Calculated properties

Task: estimate the DFT-PBEsol result for hexagonal VP [P-6m2, No. 187].
Answer: unit-cell volume 25.79 Å³ and number of formula units Z 1